CuLaOS [P4/nmm, no. 129] was studied in GGA-PBEsol, where its calculated Eg^dir equals 1.573 eV. When it is measured, the band gap is 3.1 eV (298 K). Within r²SCAN, In2PtSr [Cmcm, no. 63] is found to have a formation energy per atom of -0.80 eV/atom. Within HSE, TiNbO4 [Cmmm] is found to have a cell volume per atom of 11.0 Å3/atom. ZnBaLiKF6 [F-43m, no. 216] (temperature: 300) was studied in Boltzmann equation in PET-MAD, on a structure that the potential relaxed and DFT didn't, where its coherence fraction κC/κL at 300 K (MLIP, BTE) equals 25.00 %, its 4-phonon scattering normalised by total scattering for heat-transporting modes at 300 K (phonon Boltzmann equation, MLFF) equals 17.0 %, its thermal-conductivity-weighted median phonon mean free path at 300 K from the BTE with a machine-learning interatomic potential equals 6.7 nm, its MLIP lattice thermal conductivity in the a direction at 300 K from the phonon BTE equals 1.92 W/(m·K), its MLIP-based phonon thermal conductivity in the b direction at 300 K from Boltzmann transport theory equals 1.92 W/(m·K) and its MLIP-based BTE lattice thermal conductivity along c at 300 K equals 1.92 W/(m·K). Within r²SCAN, GaHf [I41/amd, no. 141] is found to have a 450 nm reflectance of 41 %, a 550 nm reflectance of 41 %, a 633 nm reflectance of 49 % and a 650 nm reflectance of 49 %. Within r²SCAN, YbRbO2 [R-3m, no. 166] is found to have a hole effective mass in the ab plane of 1.8 m₀ and a mh* along c of 46 m₀. the (10-1) Bi2Mn2Ca surface [P21/m, no. 11] (Bi-terminated, with Mn beneath, from the bulk band edges) was studied in r²SCAN, where its surface ionization potential (IP) equals 3.71 eV. AsSe2 [C2/m, no. 12] was studied in r²SCAN + spin-orbit coupling, where its valence-band spin splitting equals 0.00 meV, its valence-band spin-splitting constant equals 0.00 eV Å, its SOC-induced conduction-band spin splitting equals 0.00 meV and its spin-splitting parameter α of the conduction band equals 0.00 eV Å. Within r²SCAN, ScPd6Sn [P4/mmm] is found to have a CIELAB lightness L* of 81, an a* coordinate in CIELAB color space of 1, a yellowness (b*) of -3 and a C* (CIELAB color) of 4. β-Al0.75Ga1.25O3/β-Ga2O3 on β-Al0.75Ga1.25O3(−201) was studied in a dielectric-dependent hybrid + spin-orbit coupling, where its barrier height for electrons going from β-Al0.75Ga1.25O3 to β-Ga2O3 equals -0.597 eV, its calculated Eg(β-Al0.75Ga1.25O3) equals 5.95 eV and its calculated Eg(β-Ga2O3) equals 5.21 eV. Within r²SCAN+rVV10, the NbFeSb(110) [F-43m]/Sr2In2O5(100) [Ima2] interface, coincidence cell 2 is found to have a work per unit area to separate the interface into two free surfaces of 2.11 J/m², a minimum interfacial distance of 1.88 angstrom and an interfacial dipole of -0.830 eV. Sr4SeS3 [Pm-3m] was studied in HSE, where its calculated band gap equals 3.33 eV. Within r²SCAN+rVV10, Ta(110) on BaF2(110) (fluorite type) (remark: this method failed a lab check: a work of adhesion's change between two substrates) is found to have a reversible work per unit area to separate the interface into two free surfaces of 0.76 J/m², a W_adh (upper limit 2 × metal surface energy) of 0.76 J/m² and a contact angle of 137 deg. Within r²SCAN, RhNi6Mo [Fmmm, no. 69] is found to have a 4d-projected local density of states at the Fermi level per eV per molybdenum atom of 0.49, a 3d-projected local density of states at the Fermi level per eV per nickel atom of 0.88 and a 4d-projected local density of states at the Fermi level per eV per rhodium atom of 0.99. CoMg2La2 [P4/mmm, no. 123] was studied in r²SCAN, where its Fermi-level density of states equals 0.77 per eV per atom. Sc2Cd2O5 [Cm, no. 8] was studied in r²SCAN, where its calculated band gap equals 1.49 eV. Within r²SCAN, CuMgZn2S4 [I-42m] is found to have a cell volume per atom of 19.8 Å3/atom. the CaSnF6(01-12) [R-3]/InGa3N4(010) [Cm] [wurtzite (11-20)] interface was studied in r²SCAN+rVV10, where its work per unit area to separate the interface into two free surfaces equals 1.60 J/m², its minimum interfacial distance equals 1.94 angstrom and its interfacial dipole equals 0.35 eV. Within r²SCAN, Zn3Cu2Sr [Cmcm, no. 63] is found to have a Cu 3d orbital occupancy per atom of 9.8, a centre of gravity of the occupied Cu 3d states with respect to the Fermi energy of -3.16 eV, a Zn 3d orbital occupancy per atom of 10 and a centre of gravity of the occupied Zn 3d states with respect to the Fermi energy of -7.44 eV. Within an optimally tuned hybrid (PBE-based, with a spin-orbit correction), Mg2CdZn2Se5 [Imm2] is found to have a calculated Eg^dir − Eg (optimally tuned hybrid) of 0.00 eV. Within r²SCAN, WCr2O7 [Cm, no. 8] (remark: the magnetic order is undecided) is found to have a magnetization M of 0.37 μB per atom. ScMnRbS3 [Cmcm, no. 63] was studied in r²SCAN, where its E_above_hull equals 17 meV atom⁻¹, its cohesive energy (E_coh) equals 4.52 eV/atom and its density ρ equals 3.22 g/cc. Within r²SCAN+rVV10, InLaBa2Te5 [Cmc21, no. 36] is found to have a conduction-band effective mass along a of 0.15 m₀, a conduction-band effective mass along c of 0.25 m₀ and a b-axis electron effective mass of 0.80 m₀. Sr3Ni2O6 [R-3c] (at 300 K) was studied in r²SCAN+U, where its a-axis phonon thermal conductivity κph equals 4.7 W/(m·K), its κ_lat (b axis) equals 4.7 W/(m·K) and its lattice thermal conductivity along [001] equals 5.5 W/(m·K). Within HSE, the (010) Cd2Cs2OSe2 surface [C2/m, no. 12] (film 4.3 angstroms in thickness) is found to have a calculated Eg^dir of 2.339 eV. MoNbO4 [Cmmm, no. 65] was studied in r²SCAN+U, where its net magnetization per magnetic atom after relaxation of the spin directions equals 0.00 Bohr magnetons. Within r²SCAN+rVV10, glassy 95Ta2O5-5Al2O3 (mol%) (remark: a learned potential made the glass) is found to have a minimum thermal conductivity at 300 K (Cahill-Pohl model) of 0.76 W/(m·K), a high-temperature limit of the Cahill-Pohl minimum thermal conductivity of 0.81 W/(m·K), a longitudinal acoustic velocity of 4.04 km s⁻¹ and a transverse speed of sound of 2.22 km s⁻¹. Within Boltzmann equation in r²SCAN, double perovskite TiZnGd2O6 (remark: without scattering by spins) is found to have a max/min LTC anisotropy at 300 K (DFT-r2SCAN + BTE) of 1.19, a lattice thermal conductivity along the least conductive direction at 300 K (r2SCAN) of 3.26 W/(m·K) and an average lattice thermal conductivity at 300 K from the Boltzmann transport equation with r2SCAN of 3.58 W/(m·K). Within r²SCAN, AlNdBa2O5 [P21, no. 4] is found to have an elastic stiffness constant C44 of 25.5 GPa, an elastic stiffness constant C55 of 47.5 GPa, an elastic stiffness constant C66 of 51.4 GPa, an elastic stiffness constant C15 of -11.4 GPa, an elastic stiffness constant C25 of -14.4 GPa and an elastic stiffness constant C35 of -3.2 GPa. Holes in Hf7ZrO16 [P-1] was studied in r²SCAN + spin-orbit coupling, where its thermopower S with 1e+18 carriers/cm³ at 900 K equals 775 uV/K, its thermopower S with 1e+19 carriers/cm³ at 900 K equals 577 uV/K, its thermopower S with 1e+20 carriers/cm³ at 900 K equals 378 uV/K and its thermopower S with 1e+21 carriers/cm³ at 900 K equals 181 uV/K. Within r²SCAN+rVV10, Ga2S3 [P-3m1, no. 164] is found to have an exfoliation energy per unit area of 18.2 meV/Å². Within r²SCAN+rVV10, Fm-3m Cu(111) on I-42d SiO2(101) is found to have a minimum interfacial distance of 2.00 angstrom and an interfacial dipole of -0.389 eV.